First-principles data

* Ti2PdCu2 intermetallic (space group P4/nmm): a learned potential, Reuss's bound at 300 K, on a structure that the potential relaxed and DFT didn't MLFF Reuss bound on the bulk modulus at T = 300 K 144.3 GPa